Simulation summary

crystal; symmetry; functional; result; lab value
monoclinic MgFe2O4; C2/m, No. 12; r²SCAN + spin-orbit coupling; "magnetocrystalline anisotropy coefficient 0.17 MJ/m³; MAE 0.038 meV per magnetic atom"; MgFe2O4 (spinel, Fd-3m): magnetic anisotropy constant -0.0025 MJ/m³ (298 K, K1)
trigonal LiMnFeF6; P321, No. 150; r²SCAN + spin-orbit coupling; "magnetocrystalline anisotropy coefficient 0.024 MJ/m³; MAE 0.0074 meV per magnetic atom"; -
tetragonal VMn2Co5; I4/mmm, No. 139; r²SCAN + spin-orbit coupling; "magnetocrystalline anisotropy coefficient -0.39 MJ/m³; MAE -0.033 meV per magnetic atom; spin-only magnetisation 1.87 T"; -
rhombohedral NiMn3O8; R-3m, No. 166; r²SCAN + spin-orbit coupling; "magnetocrystalline anisotropy coefficient -0.27 MJ/m³; MAE -0.071 meV per magnetic atom"; -
Ni8Sn; I4/mmm; r²SCAN + spin-orbit coupling; "magnetocrystalline anisotropy coefficient -0.46 MJ/m³; MAE -0.037 meV per magnetic atom; spin-only magnetisation 0.50 T"; -
tetragonal FePt2Zn; I4/mmm, No. 139; r²SCAN + spin-orbit coupling; "magnetocrystalline anisotropy coefficient -13.1 MJ/m³; MAE -4.6 meV per magnetic atom; spin-only magnetisation 0.82 T"; -
MoMnP; P-62m; r²SCAN + spin-orbit coupling; "magnetocrystalline anisotropy coefficient 0.38 MJ/m³; MAE 0.091 meV per magnetic atom"; -
tetragonal YMnCoC2; I-4m2, No. 119; r²SCAN + spin-orbit coupling; "magnetocrystalline anisotropy coefficient 0.063 MJ/m³; MAE 0.023 meV per magnetic atom"; -
tetragonal CrRh6Ir; P4/mmm, No. 123; r²SCAN + spin-orbit coupling; "magnetocrystalline anisotropy coefficient 2.11 MJ/m³; MAE 1.4 meV per magnetic atom"; -
monoclinic Ni5Rh4Cu; C2/m, No. 12; r²SCAN + spin-orbit coupling; "magnetocrystalline anisotropy coefficient 1.89 MJ/m³; MAE 0.16 meV per magnetic atom; magnetic anisotropy field HK 6.4 T; magnetic hardness parameter κ 2.09; BH_max limit 108 kJ/m³; spin-only magnetisation 0.74 T"; -
tetragonal MoCr2Pd9; P4/mmm, No. 123; r²SCAN + spin-orbit coupling; "magnetocrystalline anisotropy coefficient -0.11 MJ/m³; MAE -0.063 meV per magnetic atom"; -
tetragonal CuMnGaO4; P4122, No. 91; r²SCAN + spin-orbit coupling; "magnetocrystalline anisotropy coefficient 0.0046 MJ/m³; MAE 0.0021 meV per magnetic atom; spin-only magnetisation 0.48 T"; -
orthorhombic MnCu4Al; Cmmm, No. 65; r²SCAN + spin-orbit coupling; "magnetocrystalline anisotropy coefficient 0.073 MJ/m³; MAE 0.034 meV per magnetic atom; magnetic anisotropy field HK 0.31 T; magnetic hardness parameter κ 0.51; BH_max limit 71 kJ/m³; spin-only magnetisation 0.60 T"; -
monoclinic Ca2Mn2Ge2N; C2/m, No. 12; r²SCAN + spin-orbit coupling; "magnetocrystalline anisotropy coefficient 0.087 MJ/m³; MAE 0.034 meV per magnetic atom"; -
tetragonal CrIr8; I4/mmm, No. 139; r²SCAN + spin-orbit coupling; magnetocrystalline anisotropy coefficient -3.22 MJ/m³; -
orthorhombic Fe3GaN; Cmcm, No. 63; r²SCAN + spin-orbit coupling; "magnetocrystalline anisotropy coefficient 0.92 MJ/m³; MAE 0.11 meV per magnetic atom; magnetic anisotropy field HK 4.5 T; magnetic hardness parameter κ 2.08; BH_max limit 53 kJ/m³; spin-only magnetisation 0.52 T"; -
orthorhombic MnTe; Pnma, No. 62; r²SCAN + spin-orbit coupling; "magnetocrystalline anisotropy coefficient 0.51 MJ/m³; MAE 0.19 meV per magnetic atom"; -
trigonal HfTiCl6; P-31c, No. 163; r²SCAN + spin-orbit coupling; "magnetocrystalline anisotropy coefficient 0.020 MJ/m³; MAE 0.025 meV per magnetic atom"; -
orthorhombic YMn2AlC; Cmcm, No. 63; r²SCAN + spin-orbit coupling; "magnetocrystalline anisotropy coefficient 0.31 MJ/m³; MAE 0.073 meV per magnetic atom"; -
MnPd4Pt; Cmmm; r²SCAN + spin-orbit coupling; "magnetocrystalline anisotropy coefficient 3.49 MJ/m³; MAE 2.0 meV per magnetic atom; magnetic anisotropy field HK 12 T; magnetic hardness parameter κ 2.78; BH_max limit 113 kJ/m³; spin-only magnetisation 0.75 T"; -